DFT results

Calculations on K2TeS2 (Cmc21) (wavelength: 10600) with crystal optics for second-harmonic generation (r2SCAN+rVV10's bands, shifted to HSE06's gap) yield a walk-off angle ρ for the best phase-matched direction at 10600 nm of 13.3 °, a refractive-index anisotropy at 10600 nm of 0.679 and a minimum phase-matchable second-harmonic wavelength λSH of 749 nm.